Computed values

With r2SCAN, we obtain for YAu5 in F-43m an E above hull of 50 meV per atom, a cohesive energy Ec of 4.01 eV atom⁻¹, a DOS at the Fermi level of 0.49 per eV per atom, an unrenormalized Sommerfeld coefficient γ0 of 7.02 mJ/(mol K²), a volumetric mass density of 15.28 g/cc and a ΔEf with SOC of -0.486 eV atom⁻¹.

With PBEsol+DMFT, we obtain for cubic WMnCrAl in F-43m a γ of 26.616 mJ/(mol K²).

Calculations on HfZr3Sb4 in P3m1 with r2SCAN yield an E above hull of 40 meV per atom, a cohesive energy Ec of 4.93 eV atom⁻¹, a DOS at the Fermi level of 0.40 per eV per atom, an unrenormalized Sommerfeld coefficient γ0 of 7.60 mJ/(mol K²), a volumetric mass density of 7.85 g/cc and a ΔEf with SOC of -0.735 eV atom⁻¹.

Calculations on C12H22N2O2S2 in P-1 with r2SCAN+rVV10 yield a constant-volume heat capacity at 50 K of 80 J/(mol K), a constant-volume heat capacity at 100 K of 148 J/(mol K), a constant-volume heat capacity at 200 K of 244 J/(mol K), a constant-volume heat capacity at 298 K of 336 J/(mol K), a constant-volume heat capacity at 600 K of 572 J/(mol K) and a constant-volume heat capacity at 1000 K of 744 J/(mol K).

With r2SCAN+rVV10, we obtain for orthorhombic In10IrS10 in Pbam an E above hull of 45 meV per atom, a cohesive energy Ec of 3.72 eV atom⁻¹, a DOS at the Fermi level of 0.05 per eV per atom, an unrenormalized Sommerfeld coefficient γ0 of 2.3 mJ/(mol K²), a volumetric mass density of 5.38 g/cc and a ΔEf with SOC of -0.626 eV atom⁻¹.

With r2SCAN+rVV10, we obtain for rhombohedral Y3Se2 in R-3m an E above hull of 0.0 meV per atom, a cohesive energy Ec of 5.33 eV atom⁻¹, a DOS at the Fermi level of 0.49 per eV per atom, an unrenormalized Sommerfeld coefficient γ0 of 5.75 mJ/(mol K²) and a volumetric mass density of 5.37 g/cc.

With r2SCAN, we obtain for Sr3Cu2O6 in I4/mmm an E above hull of 62 meV per atom, a cohesive energy Ec of 4.73 eV atom⁻¹, a DOS at the Fermi level of 0.17 per eV per atom, an unrenormalized Sommerfeld coefficient γ0 of 4.4 mJ/(mol K²) and a volumetric mass density of 5.50 g/cc.

With PBEsol+DMFT, we obtain for B20 chromium monosilicide (CrSi) a γ of 9.074 mJ/(mol K²).

With r2SCAN, we obtain for orthorhombic AgAuZn14 in Amm2 an E above hull of 34 meV per atom, a cohesive energy Ec of 1.70 eV atom⁻¹, a DOS at the Fermi level of 0.19 per eV per atom, an unrenormalized Sommerfeld coefficient γ0 of 7.2 mJ/(mol K²), a volumetric mass density of 8.70 g/cc and a ΔEf with SOC of -0.025 eV atom⁻¹.

Calculations on monoclinic ZnMnTi(PO4)3 in Cc with r2SCAN+U yield a constant-volume heat capacity at 50 K of 47 J/(mol K), a constant-volume heat capacity at 100 K of 119 J/(mol K), a constant-volume heat capacity at 200 K of 227 J/(mol K), a constant-volume heat capacity at 298 K of 295 J/(mol K), a constant-volume heat capacity at 600 K of 389 J/(mol K) and a constant-volume heat capacity at 1000 K of 425 J/(mol K).

Calculations on PrMo2Si2C in P4/mmm with r2SCAN yield an E above hull of 0.0 meV per atom, a DOS at the Fermi level of 0.46 per eV per atom, an unrenormalized Sommerfeld coefficient γ0 of 6.48 mJ/(mol K²) and a volumetric mass density of 6.86 g/cc.

Calculations on rhombohedral ZrNiSi4 in R-3m with PET-OMAD-S (machine-learned potential) yield a minimum optical phonon frequency ω_min at the Γ point (imaginary modes negative) of 135.8 cm-1, a direction-averaged CLTE at 300 K of 8.900 ppm/K, a basal-plane linear expansion coefficient α⊥ at 300 K of 7.277 ppm/K, a linear thermal expansion coefficient parallel to the c axis at 300 K of 12.15 ppm/K, a mode-averaged Grüneisen parameter at T = 300 K of 1.520 and a heat capacity at constant pressure (300 K) of 130.50 J/(mol K).

Calculations on hexagonal HfPtSi in P-62m with PBEsol yield a minimum optical phonon frequency ω_min at the Γ point (imaginary modes negative) of 62.28 cm-1, a direction-averaged CLTE at 300 K of 8.309 ppm/K, a mode-averaged Grüneisen parameter at T = 300 K of 2.137, a heat capacity at constant pressure (300 K) of 69.66 J/(mol K) and a 298.15 K entropy of 98.97 J/(mol K).

Calculations on La2Co2Ga in R-3m with PBEsol+DMFT yield a γ of 21.205 mJ/(mol K²).

With r2SCAN, we obtain for monoclinic Np(PO4)F in P2_1/c a constant-volume heat capacity at 50 K of 24.5 J/(mol K), a constant-volume heat capacity at 100 K of 58.8 J/(mol K), a constant-volume heat capacity at 200 K of 100.8 J/(mol K), a constant-volume heat capacity at 298 K of 123.9 J/(mol K), a constant-volume heat capacity at 600 K of 154.7 J/(mol K) and a constant-volume heat capacity at 1000 K of 166.6 J/(mol K).

With r2SCAN, we obtain for orthorhombic MgAg5Au6 in Cmmm an E above hull of 10 meV per atom, a cohesive energy Ec of 3.22 eV atom⁻¹, a DOS at the Fermi level of 0.27 per eV per atom, an unrenormalized Sommerfeld coefficient γ0 of 7.6 mJ/(mol K²), a volumetric mass density of 13.94 g/cc and a ΔEf with SOC of -0.171 eV atom⁻¹.

Calculations on tetragonal barium trisulfide (BaS3) in P-42_1m (element: Ba) with r2SCAN, harmonic, at constant volume yield a harmonic vibrational heat capacity at 298 K calculated with r2SCAN of 90.8 J/(mol K).

With r2SCAN, we obtain for orthorhombic Y3O2(SeO3)2Cl in Pnma a vibrational entropy S_vib at T = 50 K of 24 J/(mol K), a vibrational entropy S_vib at T = 100 K of 87 J/(mol K), a vibrational entropy S_vib at T = 200 K of 211 J/(mol K), a vibrational entropy S_vib at T = 298 K of 312 J/(mol K), a vibrational entropy S_vib at T = 600 K of 524 J/(mol K) and a vibrational entropy S_vib at T = 1000 K of 694 J/(mol K).

Calculations on tetragonal Ca2FePt4Ge3 in P-4m2 with r2SCAN yield an E above hull of 32 meV per atom, a cohesive energy Ec of 5.08 eV atom⁻¹, a DOS at the Fermi level of 0.58 per eV per atom, an unrenormalized Sommerfeld coefficient γ0 of 13.6 mJ/(mol K²), a volumetric mass density of 10.26 g/cc and a ΔEf with SOC of -0.748 eV atom⁻¹.

With r2SCAN+rVV10, we obtain for orthorhombic Ac4BCl5 in Immm an E above hull of 132 meV per atom, a cohesive energy Ec of 4.74 eV atom⁻¹, a DOS at the Fermi level of 0.41 per eV per atom, an unrenormalized Sommerfeld coefficient γ0 of 9.7 mJ/(mol K²), a volumetric mass density of 5.93 g/cc and a ΔEf with SOC of -1.912 eV atom⁻¹.

With r2SCAN+rVV10, we obtain for orthorhombic BaErCuSe3 in Cmcm a vibrational entropy S_vib at T = 50 K of 35.4 J/(mol K), a vibrational entropy S_vib at T = 100 K of 97.8 J/(mol K), a vibrational entropy S_vib at T = 200 K of 187.2 J/(mol K), a vibrational entropy S_vib at T = 298 K of 244.2 J/(mol K), a vibrational entropy S_vib at T = 600 K of 346.8 J/(mol K) and a vibrational entropy S_vib at T = 1000 K of 423.0 J/(mol K).

With PBEsol+DMFT, we obtain for Co7Ge in Fm-3m a γ of 96.40 mJ/(mol K²).

With PBEsol+DMFT, we obtain for triclinic ordered RhAl0.5In0.5O4 in P-1 a γ of 12.924 mJ/(mol K²).

Calculations on trigonal Hf2MoSiC4 in P3m1 (+1.5% [1-100] uniaxial strain) with PBEsol+DMFT yield a γ of 5.576 mJ/(mol K²).

With r2SCAN+rVV10, harmonic, we obtain for hexagonal Y4SnN3 in P6_3/mmc a ratio of the frequencies just above and just below the lowest phonon gap in r2SCAN (1 for a gapless spectrum) of 1.11, a r2SCAN-calculated energy of zero-point motion of 48.0 meV per atom and a r2SCAN phonon entropy Sph(298 K) of 202.4 J/(mol K).

Calculations on TiNb2V in F-43m with PBEsol+DMFT yield a γ of 28.384 mJ/(mol K²).

With r2SCAN, we obtain for cubic NbWMoMn in F-43m an E above hull of 139 meV per atom, a cohesive energy Ec of 5.76 eV atom⁻¹, a DOS at the Fermi level of 0.31 per eV per atom, an unrenormalized Sommerfeld coefficient γ0 of 2.96 mJ/(mol K²), a volumetric mass density of 11.87 g/cc and a ΔEf with SOC of 0.064 eV atom⁻¹.

Calculations on tetragonal La2Ag4ZnAl3 in P-4m2 with r2SCAN yield an E above hull of 51 meV per atom, a cohesive energy Ec of 3.50 eV atom⁻¹, a DOS at the Fermi level of 0.71 per eV per atom, an unrenormalized Sommerfeld coefficient γ0 of 16.8 mJ/(mol K²) and a volumetric mass density of 6.67 g/cc.

Calculations on K2InAs2 in C2/m with r2SCAN+rVV10 yield an E above hull of 58 meV per atom, a cohesive energy Ec of 2.66 eV atom⁻¹, a DOS at the Fermi level of 0.17 per eV per atom, an unrenormalized Sommerfeld coefficient γ0 of 2.05 mJ/(mol K²) and a volumetric mass density of 3.85 g/cc.

With r2SCAN+rVV10, we obtain for orthorhombic Ba6AsS4 in Cmcm an E above hull of 37 meV per atom, a cohesive energy Ec of 4.67 eV atom⁻¹, a DOS at the Fermi level of 0.18 per eV per atom, an unrenormalized Sommerfeld coefficient γ0 of 4.6 mJ/(mol K²) and a volumetric mass density of 4.44 g/cc.

Calculations on orthorhombic Sr2Al3Ge4 in Cmce with r2SCAN yield an E above hull of 137 meV per atom, a cohesive energy Ec of 3.69 eV atom⁻¹, a DOS at the Fermi level of 0.32 per eV per atom, an unrenormalized Sommerfeld coefficient γ0 of 6.75 mJ/(mol K²) and a volumetric mass density of 4.75 g/cc.

With PBEsol+DMFT, we obtain for a (001) slab of monoclinic RuCo2Ni2 in C2/m (10.6 Å thick layer) a γ of 75.00 mJ/(mol K²).